Q: What does r²SCAN's bands with HSE06's correction to the gap (with spin-orbit coupling) give for In4Te2S (P21212) (temperature: 300, doping: 19)?
A: The calculated band gap with SOC (negative for band overlap) is 0.72 eV.